Calculated properties

formula & symmetry & system & functional & remark & result \\
\hline
ScRh$_{2}$B$_{2}$ & I4/mmm, No. 139 & - & r2SCAN & - & mean atoms-in-molecules (AIM) charge on Sc 1.69 e; mean atoms-in-molecules (AIM) charge on Rh -0.61 e; mean atoms-in-molecules (AIM) charge on B -0.24 e \\
KAgZnSe2 & Cmme & - & r2SCAN+rVV10 shifted to the HSE06 gap & - & refractive index n$_{a}$ at 589 nm 2.53; index of refraction along b at a wavelength of 589 nm 2.43; n$_{c}$(589 nm) 2.53 \\
C14H18Br2N2 & P1 & - & r2SCAN+rVV10 & - & energy above hull (E$_{hull}$) 154 meV atom⁻¹; E$_{coh}$ 4.65 eV per atom; density ρ 1.71 g/cm³ \\
manganese(IV) chloride (MnCl$_{4}$) & P2/c, No. 13 & - & r2SCAN+U+rVV10 & - & N$_{V}$ (300 K) 1.6e+20 per cm³; E(VB) − E(VB−1) in the spin channel of the valence-band maximum 0.00 eV; depth of the opposite-spin valence-band top below the VBM 0.00 eV \\
CaIr3Ga2 & P6/mmm & - & r2SCAN & - & ω$_{p}$ 5.56 eV; root-mean-square Fermi velocity 6.00 ×10⁵ m/s; λ × ρ$_{0}$ 10.9 ×10⁻¹⁶ Ω m²; min. plasma freq. 3.77 eV; maximum plasma frequency 8.02 eV; ρλ product along the best axis 6.44 ×10⁻¹⁶ Ω m² \\
ordered Cd$_{0.4}$Hg$_{0.6}$S & R3m, No. 160 & ε_[1$\bar{1}$00] = +1.2%, uniaxial & r2SCAN & - & E$_{strain}$ 0.487 meV atom⁻¹; σ (uniaxial, tension positive) 0.553 GPa \\
ZrNbMo & Imma & - & r2SCAN & - & mean atomic volume 19.2 A^3/atom \\
IrAsP & P21/c & electrons & r2SCAN + SOC & The undoped crystal's own electrons and holes change the coefficient by 10 μV/K or more up to 10¹⁸ per cm³ at 900 K, and the second set's often at heavier doping and lower temperature too. Those values hang on the gap, and on giving electrons and holes the same relaxation time. r2SCAN usually makes a gap too narrow. HSE06 gives these bands a gap of 1.30 eV & Seebeck coefficient S at T = 300 K and doping concentration 1e+18 cm⁻³ -504 μV/K; Seebeck coefficient S at T = 300 K and doping concentration 1e+19 cm⁻³ -308 μV/K; Seebeck coefficient S at T = 300 K and doping concentration 1e+20 cm⁻³ -133 μV/K; Seebeck coefficient S at T = 300 K and doping concentration 1e+21 cm⁻³ -50 μV/K \\
Na2HOCl & P4mm & - & r2SCAN+D3(BJ) & doubtful & directionally averaged hole effective mass (harmonic mean) 1.979 m_e \\
Sc$_{3}$Zr$_{2}$ & R$\bar{3}$m, No. 166 & - & r2SCAN & - & ρλ along the worst axis 42.1 ×10⁻¹⁶ Ω m² \\
VHfWC$_{3}$ & P$\bar{3}$m1, No. 164 & - & TM & doubtful: it includes the strain energy of another functional's geometry & ΔE$_{f}$ -0.49 eV per atom \\
TaNbB & Cmcm & - & r2SCAN & - & mean atoms-in-molecules (AIM) charge on Ta 0.10 e; mean atoms-in-molecules (AIM) charge on Nb 0.97 e; mean atoms-in-molecules (AIM) charge on B -1.08 e \\
Sc$_{6}$Mg$_{5}$Ga & Cmmm, No. 65 & - & r2SCAN & - & occupation n_3d per Sc atom 2.0; barycentre of the filled part of the Sc 3d band referenced to the Fermi energy -1.04 eV; occupation n_4s per Ga atom 1.4; barycentre of the filled part of the Ga 4s band referenced to the Fermi energy -6.35 eV; occupation n_4p per Ga atom 3.1; barycentre of the filled part of the Ga 4p band referenced to the Fermi energy -2.07 eV \\
KCa$_{2}$InCl$_{6}$ & R3, No. 146 & - & HSE06 & - & calculated smallest direct gap 4.692 eV \\
Y$_{3}$ScO$_{6}$ & R3, No. 146 & - & r2SCAN & - & density ρ 4.92 g/cm³; formation energy ΔE$_{cp}$ relative to the most competing phases 61 meV atom⁻¹; E$_{coh}$ 7.15 eV per atom \\
Cr$_{2}$TiO$_{5}$ & C2/c, No. 15 & - & r2SCAN+U shifted to the HSE06 gap & - & direct optical absorption onset E$_{onset}$ at 1 μm⁻¹ 3.38 eV; calculated onset energy in excess of the band gap E$_{g}$ 0.17 eV; direct optical absorption onset E$_{onset}$ at 10 μm⁻¹ 3.54 eV; absorption coefficient at 589 nm from direct transitions 0.00 per μm; photovoltaic efficiency limit of a 0.5 μm film from direct optical transitions 1.9 % \\
indium tellurate (In$_{2}$TeO$_{6}$) & P321, No. 150 & - & r2SCAN & - & elastic modulus c$_{11}$ 268 GPa; elastic modulus c$_{12}$ 120 GPa; elastic modulus c$_{13}$ 127 GPa; elastic modulus c$_{33}$ 211 GPa; elastic modulus c$_{44}$ 74.1 GPa; elastic modulus c$_{14}$ 0.9 GPa \\
HfTi3N2 & P-3m1 & - & r2SCAN & - & Hf 5d PDOS at E$_{F}$ (states/eV/Hf atom) 0.82; Ti 3d PDOS at E$_{F}$ (states/eV/Ti atom) 1.27; N 2p PDOS at E$_{F}$ (states/eV/N atom) 0.11 \\
Pt3S2Se2Te2 & P3m1 & - & HSE06+D3(BJ) & - & density of electronic states g(E) within roughly 0.4 eV on either side of the Fermi level 0.251 states/eV per atom \\
MgVP$_{2}$O$_{7}$ & P$\bar{1}$, No. 2 & - & r2SCAN+U & - & magnetization M 0.00 Bohr magnetons per atom \\
ordered Cd$_{0.5}$Zn$_{0.5}$Te & Cm, No. 8 & interstitial tellurium (Te$_{i}$) & r2SCAN+rVV10 with HSE06 band edges & - & (+1/0) defect level above the top of the valence band 0.35 eV; (+1/0) defect level below the bottom of the conduction band 1.49 eV \\
TiGe$_{2}$/Si(111) & - & - & r2SCAN & - & interfacial energy 0.94 J m-2 \\
Zr$_{3}$NiAu$_{2}$Zn$_{3}$ & P$\bar{6}$2m, No. 189 & - & r2SCAN & - & hyperbolic bandwidth 0.00 eV; average interband dielectric loss factor ε″ over the 800–2500 nm band 36 \\
antiperovskite Sr3SnO & Pm-3m & electrons & HSE06 + SOC & - & maximum power factor divided by relaxation time at 300 K with a Seebeck coefficient magnitude of at least 100 μV/K 2.9 ×10¹⁰ W/(m K² s); maximum power factor divided by relaxation time at 600 K with a Seebeck coefficient magnitude of at least 100 μV/K 9.7 ×10¹⁰ W/(m K² s) \\